First-principles data

* ordered In0.5Ga0.5S0.5Te0.5 (No. 6), biaxial ε∥ = +2%, (001) plane: DFT-LDA volume 26.0 Å³ per atom